Computed values

PET-OMAD-S (machine-learned potential) gives the (10-10) surface of Ta2MoN3 in P-62m (13.4 Å film) a γ$_{surf}$ of 3.24 J/m^2.

r²SCAN gives a (101)-oriented B11 AuTi surface in P4/nmm, no. 129 (top layer Ti, then Au) a γ$_{surf}$ of 1.98 J/m^2.

r²SCAN predicts that a (120)-oriented orthorhombic RuMgN$_{2}$ surface in Pna2$_{1}$, no. 33 has a γ$_{surf}$ of 1.03 J/m^2.

HISS gives a (10-10)-oriented hexagonal CuPt$_{3}$Y$_{2}$ surface in P6$_{3}$/mmc, no. 194 (9.4 Å thick layer) (remark: doubtful: it includes the strain energy of another functional's geometry) a γ$_{surf}$ of 1.71 J/m^2.

r²SCAN gives a (112)-oriented tetragonal Ni$_{2}$ThSi$_{2}$ surface in I4/mmm, no. 139 (ISPIN = 1) a γ$_{surf}$ of 1.76 J/m^2.

r²SCAN predicts that the (312) surface of Ru4Be3Si in P4/mmm has a γ$_{surf}$ of 2.74 J/m^2.

r²SCAN predicts that a (331)-oriented cubic In$_{3}$ZnN$_{4}$ surface in P-43m, no. 215 has a γ$_{surf}$ of 1.30 J/m^2.

r²SCAN+rVV10 gives a (30-2)-oriented monoclinic GeI$_{2}$Br$_{2}$ surface in C2/c, no. 15 a γ$_{surf}$ of 0.12 J/m^2.

MACE-MPA-0 (machine-learned potential) gives a (001)-oriented orthorhombic Ti$_{3}$CN$_{2}$ surface in Cmcm, no. 63 (8.5 Å thick layer) a γ$_{surf}$ of 1.76 J/m^2.

r²SCAN+rVV10 gives a (110)-oriented tetragonal BeMgTe$_{2}$ surface in I-42d, no. 122 a γ$_{surf}$ of 0.49 J/m^2.

r²SCAN gives a (001)-oriented tetragonal CdAg$_{2}$GeSe$_{4}$ surface in I-4, no. 82 (remark: may be polar) a γ$_{surf}$ of 0.48 J/m^2.

r²SCAN predicts that a (11-20)-oriented hexagonal Al$_{3}$Pd$_{2}$Sm surface in P6/mmm, no. 191 has a γ$_{surf}$ of 1.58 J/m^2.

rMS-RPBEl gives the (100) surface of MgBiS2Br in C2/m (12.6 Å film) (remark: doubtful: it includes the strain energy of another functional's geometry) a γ$_{surf}$ of 0.24 J/m^2.

r²SCAN predicts that the (10-1) surface of InCrCl6 in C2 has a γ$_{surf}$ of 0.29 J/m^2.

r²SCAN+SOC predicts that a (110)-oriented tetragonal Au$_{2}$IrMg$_{3}$ surface in P4/mmm, no. 123 (11.0 Å thick layer) (remark: doubtful: it includes the strain energy of another functional's geometry) has a γ$_{surf}$ of 1.31 J/m^2.

r²SCAN predicts that a (100)-oriented anticotunnite Cs$_{2}$Se surface has a γ$_{surf}$ of 0.21 J/m^2.

r²SCAN+rVV10 gives a (11-20)-oriented hexagonal antiperovskite Ba$_{3}$SbN surface a γ$_{surf}$ of 0.70 J/m^2.

r²SCAN gives a (121)-oriented tetragonal W$_{2}$Rb$_{3}$N$_{5}$ surface in I4$_{1}$, no. 80 (remark: may be polar) a γ$_{surf}$ of 0.78 J/m^2.

PBEsol gives the (001) surface of alpha-SnO in P4/nmm a γ$_{surf}$ of 0.18 J/m^2.

r²SCAN gives a (110)-oriented tetragonal Bi$_{2}$PdFeZr$_{2}$ surface in I-42d, no. 122 (top layer Bi2PdFeZr2, then Bi2PdFeZr2) a γ$_{surf}$ of 1.37 J/m^2.

r²SCAN predicts that a (110)-oriented orthorhombic Ni$_{2}$CuAgF$_{8}$ surface in Cmmm, no. 65 (top layer a half layer of AgCu, then 2 F) has a γ$_{surf}$ of 0.72 J/m^2.

r²SCAN predicts that a (100)-oriented monoclinic SnCd$_{31}$Se$_{24}$S$_{8}$ surface in Cm, no. 8 has a γ$_{surf}$ of 0.29 J/m^2.

r²SCAN+D4 gives a (20-21)-oriented CdI2-type GeTe$_{2}$ surface a γ$_{surf}$ of 0.08 J/m^2.

r²SCAN gives the (10-11) surface of HfTa2As2Se in P-6m2 a γ$_{surf}$ of 1.70 J/m^2.

r²SCAN gives a (011)-oriented orthorhombic Fe$_{2}$SrOS$_{2}$ surface in Pmmn, no. 59 (top layer FeS$_{2}$, then Sr) a γ$_{surf}$ of 0.52 J/m^2.

r²SCAN gives a (100)-oriented orthorhombic VCaO$_{3}$ surface (top layer 2 O, then Ca) a γ$_{surf}$ of 1.05 J/m^2.

r²SCAN gives a (111)-oriented cubic Au$_{3}$PtSc$_{4}$ surface in Im-3m, no. 229 a γ$_{surf}$ of 1.35 J/m^2.

r²SCAN gives a (11-2)-oriented monoclinic GaCdLiS$_{3}$ surface in Cm, no. 8 a γ$_{surf}$ of 0.55 J/m^2.

PBEsol predicts that a (001)-oriented monoclinic La$_{2}$Si$_{2}$ON$_{4}$ surface in P2$_{1}$, no. 4 has a γ$_{surf}$ of 1.24 J/m^2.

r²SCAN+rVV10 predicts that a (0001)-oriented rhombohedral LaTlS$_{2}$ surface in R-3m, no. 166 has a γ$_{surf}$ of 0.30 J/m^2.

r²SCAN predicts that a (110)-oriented tetragonal MgAs$_{2}$ surface in I4$_{1}$22, no. 98 has a γ$_{surf}$ of 0.62 J/m^2.

SevenNet-0 (machine-learned potential) gives a (110)-oriented tetragonal AuLa$_{5}$ surface in P4/mmm, no. 123 (10.5 Å thick layer) a γ$_{surf}$ of 0.45 J/m^2.